At the r2SCAN+rVV10 level, Sr₂Ni₅Si₃ [No. 72] shows a formation energy of -0.4 eV per atom.
Experimentally, Zr(OH)4 (phase not stated) has a formation enthalpy of -411.2 kcal/mol, or -1.981 eV/atom (298 K). At the r2SCAN+D4 level, Zr(OH)₄ [No. 65] shows a formation energy of -1.8 eV per atom.
According to PET-OMat-S (machine-learned potential), B₂AsN [No. 115] has a formation energy of 0.1 eV per atom.
At the PBE+rVV10L level, NbGa3 [I4/mmm] shows a formation energy of -0.3 eV per atom.